First-principles data

Within DFT-r2SCAN, GaRhSc (Pnma) is found to have a total magnetic moment per atom of 0.00 Bohr magnetons per atom.